Computed values

C5H5AgO4 (space group P21); hybrid DFT (HSE06); calculated VBM–CBM gap: 4.81 eV
IrLiF6 (space group R-3); hybrid DFT (HSE06); calculated VBM–CBM gap: 1.89 eV
LaBaTe2 (space group P63/mmc); hybrid DFT (HSE06); calculated VBM–CBM gap: 0.00 eV
Na2SrGeI6 (space group R3), on the lattice of Na2SrSnI6; DFT-PBEsol; calculated VBM–CBM gap: 2.95 eV
NiNb2 (space group Cmmm), Cmmm order; optB86b-vdW; calculated VBM–CBM gap: 0.00 eV
8H-SiC (space group P63mc), start: r²SCAN; GW (G₀W₀@r2SCAN); calculated VBM–CBM gap: 3.01 eV [experimental value: band gap = 2.86 eV (8H, indirect, exciton gap)]
Cu2SiSe3 (space group Cmc21); hybrid DFT (HSE06); calculated VBM–CBM gap: 1.70 eV
AuPd2Zn (space group P4/mmm); DFT (LDA); calculated VBM–CBM gap: 0.00 eV